Simulation summary

According to DFT-r2SCAN, Y₂RhGa₃ (Cm) has a bulk modulus of 93 GPa. According to DFT-r2SCAN, CoIr₄Al₅ (P4/mmm) has a bulk modulus of 234 GPa. According to MACE-MPA-0+D3(BJ) (machine-learned potential), Cs₂Cd₃Zr₂S₈ (P1̄) has a bulk modulus of 18 GPa. At the PET-MAD-S 1.6 (machine-learned potential) level, NbZrTa₂Ge₂ (I4mm) shows a bulk modulus of 149 GPa. According to DFT-r2SCAN, WRh₂ (I4/mmm) has a bulk modulus of 281 GPa. According to DFT-r2SCAN, La₂HfO₅ (C2/c) has a bulk modulus of 146 GPa. At the DFT-r2SCAN level, Ni5Ir4 (I4/mmm) shows a bulk modulus of 262 GPa. According to r²SCAN+rVV10, Ta₂Te₃S (P1̄) has a bulk modulus of 40 GPa. At the r²SCAN+rVV10 level, AuBr₂ (P1̄) shows a bulk modulus of 17 GPa. According to r²SCAN+rVV10, Li2Ti3Fe2Co2Ge3 (Imm2) has a bulk modulus of 175 GPa. At the DFT-r2SCAN level, Zn₂VO₃(PO₄) (Cm) shows a bulk modulus of 121 GPa. According to DFT-r2SCAN, Al₂₃VTe₁₂S₂₄ (P1) has a bulk modulus of 30 GPa. According to DFT-r2SCAN, Ni₃SnSe₂S₂ (C2) has a bulk modulus of 59 GPa. At the r²SCAN+rVV10 level, Fr₂Te (P6₃/mmc) shows a bulk modulus of 15 GPa. At the DFT-r2SCAN level, Zr₂Co₂Sn (P4/mbm) shows a bulk modulus of 132 GPa. According to DFT-r2SCAN, cesium graphite (P6₂22) has a bulk modulus of 104 GPa.